Simulation summary

crystal; symmetry; method; result
Co7Ge; #225; GGA-PBEsol; "unit-cell volume 343.4 Å³; number of formula units Z 4"
HgZnAsBr; #51; r²SCAN; cell volume V (Z = 4) 455.4 Å³
RbZr2PCl6; #123; PET-OMat-S (machine-learned potential); conventional cell volume (Z = 1) 272.2 Å³
TiWCP; P-6m2; GGA-PBE; conventional cell volume (Z = 2) 100.5 Å³